Computed values

## BiGeTe3 (space group R-3)
r2SCAN+D4 results
cell volume (hexagonal axes, 30 atoms): 1031 Å³

## Au$_2$Cl$_3$F (space group C2)
optB88-vdW results
cell volume: 276.5 Å³
number of formula units Z: 2

## ZrTiPd$_2$Si$_4$ (space group P4mm)
HSE03 results
cell volume V: 122.9 Å³
number of atoms in the cell: 8
volume per atom: 15.36 Å³

## strontium gallium tantalate (space group C2/m)
r²SCAN results
cell volume V: 246.7 Å³
number of formula units Z: 2

## AgZnGaSe$_3$ (space group Cm)
r2SCAN+rVV10 results
cell volume (Z = 2): 285.7 Å³

## PdSiSe (space group P2$_1$3)
r2SCAN+rVV10 results
unit-cell volume (12 atoms): 211.8 Å³
volume per atom: 17.65 Å³

## Fe3As (space group P63/mmc)
r²SCAN results
remark: doubtful
unit cell volume (Z = 2): 101.2 Å³

## delafossite silver aluminate (space group R$\bar{3}$m)
GGA-PBE results
unit-cell volume (hexagonal axes, Z = 3): 136.7 Å³